FeP4O11 (space group P21/c) by r2SCAN+U shifted to the HSE06 gap => refractive index at 589 nm nearly normal to the bc plane 1.58, n_b(589 nm) 1.60, principal refractive index at 589 nm (axis inclined 4° to c) 1.60
ScRu6P4 (space group P-6m2) by r²SCAN => superconducting gap parameter Δ 0.12 meV, relative width of the superconducting gap distribution 43 %, superconducting London penetration depth 77 nm, coherence length 410 nm, γ (with electron-phonon mass enhancement) 15 mJ/(K² mol of formula units), spin-summed Fermi-level DOS 0.41 per eV per atom
tetragonal Au2Pd (space group I4/mmm, #139) by r²SCAN => avg. Bader charge (Pd) 0.07 e, avg. Bader charge (Au) -0.04 e
RhIrGa2 (space group P4/mmm) by r²SCAN => formation enthalpy -0.58 eV/atom